## amorphous Co82Nb18
DFT-r2SCAN results
remark: a learned potential made the glass; this method failed its lab check
vibrational thermal conductivity at 300 K: 0.89 W/(m K)

## Ni–Co–P metallic glass (69 at.% Ni, 25 at.% Co and 6 at.% P)
DFT-r2SCAN results
remark: a learned potential made the glass; some cells are partly ordered; this method failed its lab check
vibrational thermal conductivity at 300 K: 1 W/(m K)

## Co–Fe–B metallic glass (72 at.% Co, 18 at.% Fe and 10 at.% B)
DFT-r2SCAN results
remark: a learned potential made the glass; this method failed its lab check
vibrational thermal conductivity at 300 K: 0.99 W/(m K)

## Fe–B–C metallic glass (66 at.% Fe, 29 at.% B and 5 at.% C)
DFT-r2SCAN results
remark: a learned potential made the glass; this method failed its lab check
vibrational thermal conductivity at 300 K: 0.87 W/(m K)

## Ti–Cu–Ir–Co metallic glass (52 at.% Ti, 30 at.% Cu, 13 at.% Ir and 5 at.% Co)
DFT-r2SCAN results
remark: a learned potential made the glass; some cells are partly ordered; this method failed its lab check
vibrational thermal conductivity at 300 K: 0.66 W/(m K)

## Co–Fe–Ta–B metallic glass (34 at.% Co, 29 at.% Fe, 13 at.% Ta and 24 at.% B)
DFT-r2SCAN results
remark: a learned potential made the glass; this method failed its lab check
vibrational thermal conductivity at 300 K: 0.64 W/(m K)

## Co–Nb–Al metallic glass (81 at.% Co, 14 at.% Nb and 5 at.% Al)
DFT-r2SCAN results
remark: a learned potential made the glass; this method failed its lab check
vibrational thermal conductivity at 300 K: 0.89 W/(m K)